DFT results

According to GLLB-SC, In2AlN3 in P-3m1, No. 164 (+2.4% uniaxial deformation along [0001]) has an electron effective mass m* of 0.15 m0.
According to r²SCAN, ZrCo5 in P6/mmm, No. 191 has a density of 8.27 g/cm^3, an E_coh of 4.97 eV per atom and a total DOS at the Fermi energy of 1.08 per eV per atom.
According to vdW-DF2, Ga3Ni2 in P-3m1 has a formation energy of -0.19 eV per atom.
According to r²SCAN+rVV10, K3P (tripotassium phosphide) in P63/mmc, No. 194 has a formation energy of -0.36 eV per atom.
At the PET-OMAD-S (machine-learned potential) level, hexagonal-diamond Ge in P63/mmc (at 3 GPa) shows a bulk modulus B0 of 79 GPa. In experiments on Ge (4-coordinated, Fd-3m) at ambient pressure, the bulk modulus is 75 GPa.
At the GFN1-xTB (tight binding) level, B2NP in P-4m2, No. 115 (-1% uniaxial deformation along [001]) shows a volume per atom of 8.8 Å³ per atom.
At the r²SCAN level, LiLuO2 in P21/c, No. 14 shows a net magnetization of 0.00 μB/atom.
At the PBE level, SmRh in Pm-3m, No. 221 shows a modulus of elasticity in shear of 28 GPa and a Young's modulus of 77 GPa.
At the PBE level, HfZrO4 (hafnium zirconate) in P21/m, No. 11 shows a formation energy of -3.47 eV per atom.
According to HSE06@PBE, the (11-20) surface plane of LiZnSb (lithium zinc antimonide) in P63mc, No. 186 (6.5 Å thick) has a calculated bandgap energy of 0.75 eV.
At the SevenNet-0 (machine-learned potential) level, ScYN2 in P4/nmm shows a minimum optical phonon frequency ω_min at the Γ point (imaginary modes negative) of 131.4 cm-1.
According to GW (G0W0@r²SCAN), NbI4Br in I4, No. 79 (start: r²SCAN) has a calculated bandgap energy of 1.97 eV.
According to r²SCAN+rVV10, for the best-conducting or the mean polarisation, CaBeAs2 in P4/nmm, No. 129 (remark: above a zero of ε1 at 2.19 eV that is too damped to count) has a lowest plasmon excitation energy (polarization-averaged or polarized along the best-conducting direction) of 16.50 eV.
At the r²SCAN level, LaCuSi in P-6m2, No. 187 shows a ρ(300 K) for 8 nm × 8 nm wire from r2SCAN of 78.2 μΩ-cm.
According to r²SCAN+rVV10 with independent particles and HSE06's gap, at long wavelengths, RbKSe2 in P-62m, No. 189 (gap: HSE06, wavelength: 480, thickness: 500) has an independent-particle refractive index in the long-wavelength limit of 1.89 and an independent-particle birefringence Δn in the long-wavelength limit of 0.344.
At the a learned potential, quasi-harmonic to first order, on a structure that the potential relaxed and DFT didn't level, Zr5CuPb3 in P63/mcm shows a direction-averaged linear CTE at 300 K (MLIP) of 9.9 10⁻⁶/K, an average linear CTE (300–1000 K, MLIP) of 10.2 10⁻⁶/K, a Grüneisen γ (300 K, ML potential) of 1.82, a thermal pressure coefficient at 300 K from a machine-learning potential of 3.41 MPa/K, a MLIP-predicted coefficient of thermal expansion αa at 300 K of 7.7 10⁻⁶/K and an αb (300 K, MLIP) of 7.7 10⁻⁶/K.